DFT results

Compound; Symmetry; Functional; Result
MgZnSb₄; P4₁, #76; r2SCAN; "unit cell volume (24 atoms) 804.5 Å³; volume per atom 33.52 Å³"
PdAg₄Cd₂In₂; Fmmm, #69; r2SCAN; "cell volume V 671.8 Å³; number of atoms in the cell 36"
SrCaO₂; Fd3̄m, #227; r2SCAN+rVV10; "volume of the conventional unit cell 977.9 Å³; number of formula units Z 16"
BaInVF6; P312; PBEsol; "volume of the conventional unit cell (Z = 1) 171.3 Å³; volume per atom 19.04 Å³"
Hf₃V₂Ge₃; P6₃/mcm, #193; r2SCAN+rVV10; unit cell volume (Z = 2) 267.4 Å³
K₂AgRhH₆; P3̄m1, #164; LAK; volume of the unit cell (10 atoms) 153.9 Å³
Al₄Te₂SeS; P3m1, #156; PET-MAD-S 1.6+D3(BJ) (machine-learned potential); "unit cell volume 215.8 Å³; number of formula units Z 1"
perovskite lanthanum rhodate; -; PBEsol; "conventional cell volume (Z = 4) 245.2 Å³; volume per atom 12.26 Å³"
LiSi₂As₃; Cmc2₁, #36; r2SCAN; "unit cell volume 519.8 Å³; number of formula units Z 4"
La₂MoN₂O₂; P6̄m2, #187; MACE-MPA-0 (machine-learned potential); "unit cell volume 113.9 Å³; number of formula units Z 1; volume per atom 16.27 Å³"
TaTi₃Bi₂P₂; P3m1, #156; r2SCAN+rVV10; "unit cell volume 150.4 Å³; number of atoms in the cell 8"
MoFeNi₂P₂; Amm2, #38; PBEsol; unit cell volume (Z = 6) 410.0 Å³
HgTe; F-43m; HSE06; unit-cell volume (8 atoms) 283.5 Å³
EuSrS2; P4/mmm; SevenNet-0 (machine-learned potential); "unit-cell volume 107.9 Å³; number of atoms in the cell 4; volume per atom 26.98 Å³"
Ba2SiO2S2; P21/m; r2SCAN+D4; "conventional cell volume (Z = 2) 305.6 Å³; volume per atom 21.83 Å³"
CaLa3Mn4O10; Pc; r2SCAN+U; "volume of the conventional unit cell 502.2 Å³; number of atoms in the cell 36; volume per atom 13.95 Å³"